DFT results

| Crystal | Space group | Theory | Poisson ratio | Crystal density [g/cc] | Bulk modulus B [GPa] |
|---|---|---|---|---|---|
| Al<sub>2</sub>NiLa<sub>3</sub>O<sub>9</sub> | P321 | r2SCAN+U | 0.28 | 6.74 | 190 |